At the DFT (r2SCAN) level, RhCoBaGe2 (I-4m2) shows an energy above the ground-state hull of 56 meV/atom, an atomization energy per atom of 4.54 eV atom⁻¹, a N(E_F) of 0.26 per eV per atom, a band value of the electronic specific heat coefficient of 3.05 mJ/(mol K²) and a ρ of 7.17 g/cm³. At the DFT (r2SCAN) level, InZrPd2 (Fm-3m) shows a vibrational entropy at 50 K of 28.8 J/(mol K), a vibrational entropy at 100 K of 73.2 J/(mol K), a vibrational entropy at 200 K of 134.0 J/(mol K), a vibrational entropy at 298 K of 172.4 J/(mol K), a vibrational entropy at 600 K of 240.8 J/(mol K) and a vibrational entropy at 1000 K of 291.6 J/(mol K). At the r²SCAN, harmonic, at constant volume level, NbCa5N5 (Pbcm) shows a lattice specific heat at 298 K in the harmonic approximation (r2SCAN) of 222 J/(mol K). At the DFT (r2SCAN) level, AgB3O5 (Pna21) shows a vibrational entropy at 50 K of 10.8 J/(mol K), a vibrational entropy at 100 K of 32.4 J/(mol K), a vibrational entropy at 200 K of 75.6 J/(mol K), a vibrational entropy at 298 K of 117.0 J/(mol K), a vibrational entropy at 600 K of 222.3 J/(mol K) and a vibrational entropy at 1000 K of 321.3 J/(mol K). At the PBEsol+DMFT level, AgNi2Sc3 (P4/mmm) shows an electronic specific-heat coefficient γ of 10.962 mJ/(mol K²). At the r²SCAN+rVV10 level, ordered Bi2Te2.5S0.5 (Cm) shows a vibrational entropy at 50 K of 54.0 J/(mol K), a vibrational entropy at 100 K of 118.0 J/(mol K), a vibrational entropy at 200 K of 197.0 J/(mol K), a vibrational entropy at 298 K of 245.5 J/(mol K), a vibrational entropy at 600 K of 332.0 J/(mol K) and a vibrational entropy at 1000 K of 395.5 J/(mol K). According to DFT (r2SCAN), GaCu2SrS4 (I-42m) has an energy above the ground-state hull of 63 meV/atom, an atomization energy per atom of 4.02 eV atom⁻¹, a N(E_F) of 0.31 per eV per atom, a band value of the electronic specific heat coefficient of 5.84 mJ/(mol K²) and a ρ of 4.33 g/cm³. At the PET-OMAD-S (machine-learned potential) level, TiSi2C3 (P3m1) shows an entropy at 298.15 K of 68.64 J/(mol K).